Simulation summary

Task: estimate the r²SCAN result for amorphous Zr0.6Ta0.34Si0.06 (remark: a learned potential made the glass).
Answer: density ρ 9.30 g/cm^3

Task: estimate the r²SCAN result for rock-salt ScS (Fm-3m).
Answer: density ρ 3.62 g/cm^3, decomposition energy ΔE_d (compound minus competing phases) 15 meV per atom, crystal binding energy relative to isolated atoms 5.58 eV per atom and N(E_F) 0.51 per eV per atom
In experiments on it, the density is 3.66 g/cm³ (x-ray).

Q: What does GGA-PBEsol give for BaAg9 (C2/m)?
A: The density ρ is 8.60 g/cm^3, the decomposition energy ΔE_d (compound minus competing phases) is 80 meV per atom and the N(E_F) is 0.27 per eV per atom.

Task: estimate the r²SCAN+rVV10 result for Ag2TeS3 (Cc).
Answer: density ρ 5.39 g/cm^3, decomposition energy ΔE_d (compound minus competing phases) -5 meV per atom and crystal binding energy relative to isolated atoms 3.10 eV per atom

Q: What does r²SCAN+rVV10 give for Bi2MgO5 (Pbca)?
A: The density ρ is 8.00 g/cm^3, the decomposition energy ΔE_d (compound minus competing phases) is 44 meV per atom and the crystal binding energy relative to isolated atoms is 4.24 eV per atom.

Task: estimate the r²SCAN result for TaMoIr4Co2 (Pm) (superlattice, 1/1 stacking).
Answer: density ρ 17.54 g/cm^3, mean nearest-neighbour (NN) spacing 2.613 Å, lattice parameter a 5.396 Å, unit-cell edge length b 4.335 Å, lattice parameter c 5.424 Å and ∠(a, c) of the conventional cell 119.8 degrees

Q: What does r²SCAN+U give for Ba2YFeO5 (P21/c)?
A: The density ρ is 5.51 g/cm^3 and the decomposition energy ΔE_d (compound minus competing phases) is -6 meV per atom.

Task: estimate the r²SCAN result for LaHfNO2 (I212121) (at 2.5 gigapascals).
Answer: density ρ 8.861 g/cm^3, mean nearest-neighbour (NN) spacing 2.160 Å and minimum distance from Hf to any other atom 2.059 Å

Q: What does r²SCAN give for Ti2CoSi2 (C2/m)?
A: The density ρ is 5.08 g/cm^3, the decomposition energy ΔE_d (compound minus competing phases) is 23 meV per atom, the crystal binding energy relative to isolated atoms is 5.44 eV per atom and the N(E_F) is 0.47 per eV per atom.

Q: What does r²SCAN+rVV10 give for amorphous As0.18S0.82 (remark: a learned potential made the glass)?
A: The density ρ is 2.44 g/cm^3.

Q: What does SCAN give for ZrO2 (Pca21)?
A: The density ρ is 6.00 g/cm^3.
Measurements on ZrO2 (phase not stated) find a density of 6 g/cm³ (ceramic).

Task: estimate the r²SCAN result for Ag2HgSnTeS3 (P1).
Answer: density ρ 5.88 g/cm^3, decomposition energy ΔE_d (compound minus competing phases) 29 meV per atom and crystal binding energy relative to isolated atoms 2.84 eV per atom

Q: What does r²SCAN+rVV10 give for amorphous Ti70Si15Ge9La6 oxide (remark: a learned potential made the glass)?
A: The density ρ is 3.830 g/cm^3, the modulus of elasticity in tension is 89.786 GPa, the average cation coordination number is 5.330, the average nearest-neighbor bond length is 1.939 Å and the ΔE_f is -3.127 eV per atom.

Q: What does rev-vdW-DF2 give for KPb2F5 (I4/mmm)?
A: The density ρ is 6.323 g/cm^3, the mean nearest-neighbour (NN) spacing is 2.400 Å, the lattice parameter a is 4.634 Å, the lattice parameter c is 13.42 Å and the avg. NN distance at the K site (12 neighbors) is 3.020 Å.

Task: estimate the r²SCAN result for Li8SrPb3Ge4S16 (I-4m2).
Answer: density ρ 3.88 g/cm^3, decomposition energy ΔE_d (compound minus competing phases) 1 meV per atom and crystal binding energy relative to isolated atoms 3.75 eV per atom

Task: estimate the r²SCAN result for LaBiCu2O2Te2 (P4mm) (remark: elastically unstable).
Answer: density ρ 7.89 g/cm^3

Task: estimate the r²SCAN result for BaRuF6 (R-3m).
Answer: density ρ 5.014 g/cm^3, mean nearest-neighbour (NN) spacing 2.032 Å, lattice parameter a 7.513 Å, lattice parameter c 7.162 Å and avg. NN distance at the Ru site (6 neighbors) 1.923 Å

Task: estimate the r²SCAN result for LaPS3 (Pna21).
Answer: density ρ 3.78 g/cm^3, decomposition energy ΔE_d (compound minus competing phases) 105 meV per atom and crystal binding energy relative to isolated atoms 4.59 eV per atom

Task: estimate the r²SCAN result for ZnAl2Si2 (Cmcm).
Answer: density ρ 3.33 g/cm^3, crystal binding energy relative to isolated atoms 3.57 eV per atom and N(E_F) 0.217 per eV per atom

Task: estimate the r²SCAN+U+rVV10 result for Cu2O (C2/m).
Answer: density ρ 6.33 g/cm^3
Measurements on Cu2O (cuprite, Pn-3m) find a density of 6.14 g/cm³ (from specific gravity).

Task: estimate the r²SCAN result for Hf3Ti3BBi2 (P-62m).
Answer: density ρ 10.60 g/cm^3, crystal binding energy relative to isolated atoms 5.18 eV per atom and N(E_F) 0.50 per eV per atom

Task: estimate the r²SCAN+rVV10 result for amorphous Hf0.55La0.36Si0.09O1.82 (remark: a learned potential made the glass).
Answer: density ρ 7.597 g/cm^3, modulus of elasticity in tension 108.038 GPa, average cation coordination number 6.368, average nearest-neighbor bond length 2.244 Å and ΔE_f -3.700 eV per atom

Task: estimate the r²SCAN+U result for CsFe3Ti3F22 (P1).
Answer: density ρ 2.86 g/cm^3 and decomposition energy ΔE_d (compound minus competing phases) 64 meV per atom

Q: What does r²SCAN+rVV10 give for Cu7Au (P4/mmm)?
A: The density ρ is 11.02 g/cm^3, the decomposition energy ΔE_d (compound minus competing phases) is 10 meV per atom, the crystal binding energy relative to isolated atoms is 4.10 eV per atom and the N(E_F) is 0.29 per eV per atom.